Calculated properties

## Ta₄InGeC₂ (P6̄m2)
r2SCAN results
spectral reflectance R(λ) at 450 nm: 46 %
spectral reflectance R(λ) at 550 nm: 47 %
spectral reflectance R(λ) at 633 nm: 48 %
spectral reflectance R(λ) at 650 nm: 49 %

## Ga₄C₃ (R3̄m), gap: own, wavelength: 365, period: 100, width: 30, height: 150
Meep, on r2SCAN results
WGP ER (λ = 365 nm): 18.3 dB
TM transmittance of the wire-grid polarizer at 365 nm: 69 %

## barium arsenate (R3̄m), Asᵢ defect
r2SCAN with HSE06 band edges results
FWHM at room temperature of the luminescence from electron capture by a centre of charge +3: 0.88 eV

## Sc₄CoRh₃ (P4/mmm)
r2SCAN results
plasma energy ħω_p: 3.62 eV
Fermi-surface rms average of v_F: 5.19 ×10⁵ m/s
ρ·λ: 21.7 ×10⁻¹⁶ Ω m²
plasma frequency along the direction where it is lowest: 3.34 eV
largest principal value of ω_p: 4.12 eV
ρ × λ (best axis): 18.0 ×10⁻¹⁶ Ω m²

## ThPd₂Si₂ (I4/mmm)
r2SCAN results
λ: 0.40
relative contribution of the three lowest phonon branches to λ: 30 %
superconducting critical temperature T_c: 0.27 K
anisotropic superconducting transition temperature: 0.39 K
McMillan T_c: 0.32 K
critical temperature T_c estimated with the Allen–Dynes equation: 0.32 K

## Ba2Mg3Au2 (C2/m)
r2SCAN results
computed SOC-corrected band gap: 0.00 eV

## ordered LiTa₀.₅Nb₀.₅O₂ (Pmma)
r2SCAN results
bulk modulus: 170 GPa

## CsK2NbO4 (I-42m)
r2SCAN results
electron effective mass for density of states calculations: 0.58 m_e
effective density of states at the conduction band edge at room temperature: 1.1e+19 per cm³
energy separation to the next conduction band: 1.56 eV
hole eff. mass: 11 m_e
m_h* (DOS): 16 m_e
hole effective density of states (Nv) at room temperature: 1.6e+21 per cm³

## Co₅Ag₃ (Pmm2)
PBEsol results
D_calc: 9.978 g/cm3
average nearest-neighbor distance: 2.499 Å
lattice constant a: 2.612 Å
length of lattice vector b: 8.496 Å
c-axis lattice parameter: 4.637 Å
mean bond length between the Ag site and its 12 nearest neighbours: 2.662 Å

## Au7Sn3 (C2/m)
r2SCAN results
absorption cross section per unit volume of a small sphere in water from 400 to 700 nm: 14 μm²/μm³
absorption cross section per unit volume of a small sphere in water from 700 to 1350 nm: 2.6 μm²/μm³

## TaAu (P4/mmm), SL with (m, n) = (3, 3)
PBEsol results
heat of formation: -0.12 eV atom⁻¹

## CaMnCoP₂ (I4̄m2)
r2SCAN results
average Bader charge of Ca: 1.45 e
average Bader charge of Mn: 0.71 e
average Bader charge of Co: 0.12 e
average Bader charge of P: -1.14 e